DFT results

BaNb7O9(001) (P4/mmm)/BeO(10-10) (P63mc) stack by r2SCAN+rVV10 with HSE06 band edges (remark: this method failed a lab check: a barrier's change between two metals on one substrate) → electron barrier 5.56 eV, hole barrier 4.04 eV
FeCo(110) (Pm-3m)/CsH(110) (Fm-3m) stack by r2SCAN+rVV10 with HSE06 band edges (remark: this method failed a lab check: a barrier's change between two metals on one substrate) → electron barrier 0.325 eV, hole barrier 2.90 eV
ZrPtGe(001) (Pnma)/BAs(111)B (F-43m) stack by r2SCAN+rVV10 with HSE06 band edges (remark: this method failed a lab check: a barrier's change between two metals on one substrate) → electron barrier 1.64 eV, hole barrier 0.11 eV
TiAl(001) (P4/mmm)/CeO2(111) (Fm-3m) stack by r2SCAN+rVV10 with HSE06 band edges (remark: this method failed a lab check: a barrier's change between two metals on one substrate) → electron barrier 0.704 eV, hole barrier 2.77 eV
Ta(110) (Im-3m)/MgO(100) (Fm-3m) stack, fit 2 by r2SCAN+rVV10 with HSE06 band edges (remark: this method failed a lab check: a barrier's change between two metals on one substrate) → electron barrier 2.88 eV, hole barrier 3.82 eV
Bi(0001) (R-3m)/SnS(100) (Pnma) stack by r2SCAN+rVV10 with HSE06 band edges (remark: this method failed a lab check: a barrier's change between two metals on one substrate) → electron barrier 0.56 eV, hole barrier 0.67 eV
IrSi/β-Ga2O3(001) interface by r2SCAN with HSE06 band edges (remark: this method failed its lab check) → electron barrier 0.36 eV, hole barrier 3.82 eV
Ba(110) coating on zinc blende-structured SiC(110) by r2SCAN+rVV10 with HSE06 band edges → electron barrier 0.54 eV
K/AlP(001) interface by r2SCAN with HSE06 band edges (remark: this method failed a lab check: a barrier's change between two contacts on one III–V crystal; this method failed a lab check: a barrier's change between two nitrides or other such compounds on Si or Ge) → electron barrier 0.25 eV, hole barrier 2.01 eV
HfSn on InGaP2(001) by r2SCAN with HSE06 band edges (remark: this method failed its lab check) → electron barrier 0.90 eV, hole barrier 0.84 eV
P-6m2 MoC(10-10) on P63/mmc SrCuAs(10-10) by r2SCAN+rVV10 with HSE06 band edges (remark: this method failed a lab check: a barrier's change between two metals on one substrate) → electron barrier 0.601 eV, hole barrier -0.0763 eV
Er/α-Ga2O3(11-20) interface by r2SCAN with HSE06 band edges (remark: this method failed its lab check; 4f levels left out) → electron barrier -0.06 eV, hole barrier 4.68 eV